First-principles data

LDA run on V3As2 (space group P4/m, No. 83) finished: calculated band gap = 0.00 eV
r2SCAN shifted to the HSE06 gap run on MgHgSi2As4 (space group I-4, No. 82) finished: calculated onset above band gap = 0.17 eV, onset of direct absorption at 10 per μm = 2.36 eV, direct absorption at 589 nm = 5.3 per μm, efficiency of an ideal solar cell 0.5 μm thick by direct absorption = 26.9 %
r2SCAN with HSE06 band edges run on AgAlO2 (space group Pna21), Cl on O's site, site 4a at 0.12 0.17 0.44, in equilibrium with the phases into which the crystal would decompose finished: formation energy with Fermi level at valence band top (charge +1) = 1.32 eV, formation energy with Fermi level at valence band top (charge 0) = 3.64 eV
r2SCAN+rVV10 run on ScPt3 (100)/RbDyS2 (11-20), coincidence cell 2 finished: shortest distance across = 2.38 Å, interface dipole = 2.22 eV
HSE12s run on NbMnRuIr (space group F-43m, No. 216) finished: calculated band gap = 0.00 eV
r2SCAN+rVV10 with HSE06 band edges run on SrCaSe2 (space group P4/nmm), Ca vacancy, in the growth that favours it most finished: formation energy with Fermi level at valence band top (charge +4) = 2.80 eV, formation energy with Fermi level at valence band top (charge +3) = 2.16 eV, formation energy with Fermi level at valence band top (charge +2) = 1.80 eV, formation energy with Fermi level at valence band top (charge +1) = 2.51 eV, formation energy with Fermi level at valence band top (charge 0) = 2.90 eV, formation energy with Fermi level at valence band top (charge -1) = 2.92 eV
HSE06 run on NaZnGa3As2Se2 (space group P3m1, No. 156) finished: calculated band gap = 1.00 eV
PET-OMat-S (machine-learned potential) run on Cu2ZnSnSeTe3 (space group Cm, No. 8), (001) plane strained biaxially by +1% finished: lowest optical phonon at the zone centre (negative if imaginary) = 49.59 cm⁻¹
PBEsol run on AgCuSc2S4 (space group I-42m) finished: formation energy = -1.15 eV/atom
r²SCAN run on Y11Ni4Ge6 (space group C2/m, No. 12) finished: electrons per atom (filled shells, Y 4d) = 2.0, band centre from the Fermi level (filled shells, Y 4d) = -1.90 eV, electrons per atom (filled shells, Ni 3d) = 8.8, band centre from the Fermi level (filled shells, Ni 3d) = -1.92 eV, electrons per atom (filled shells, Ge 4s) = 1.4, band centre from the Fermi level (filled shells, Ge 4s) = -8.42 eV
r2SCAN+rVV10 run on NaMn2Te4 (space group R-3m, No. 166) finished: sizes of spin moments (with spin-orbit coupling, Mn) = 3.96 μB, net spin moment (with spin-orbit coupling) = 7.16 μB per formula unit
r²SCAN run on HfCu4Al8 (space group I4/mmm, No. 139) finished: plasma frequency = 4.14 eV, rms Fermi velocity = 5.82 ×10⁵ m/s, resistivity times mean free path = 17.9 ×10⁻¹⁶ Ω m², lowest plasma frequency = 3.98 eV, highest plasma frequency = 4.21 eV, resistivity times mean free path along best axis = 17.9 ×10⁻¹⁶ Ω m²